r2SCAN+rVV10 gives GaP(110) with a CuInS2(110) overlayer an ideal work of adhesion of 1.68 J m⁻², a minimum film–substrate interatomic distance of 2.23 Å and an interface dipole energy of 0.00 eV.
r2SCAN+rVV10 predicts that NiB(111) with a hexagonal La(0001) overlayer has an ideal work of separation (W_sep) of 3.18 J m⁻², a shortest distance across the interface of 2.56 Å and an interfacial contact potential of -1.95 eV.
r2SCAN+rVV10 gives Mg2Si(110) with a RbTbS2(10-14) overlayer, coincidence cell 2 an ideal work of separation (W_sep) of 0.817 J m⁻², a shortest distance across the interface of 2.55 Å and an interface dipole potential of -1.47 eV.
r2SCAN+rVV10 gives AgAuF4(101) with an Au(100) overlayer (remark: this method failed a lab check: work of separation) an ideal work of separation (W_sep) of 1.17 J m⁻².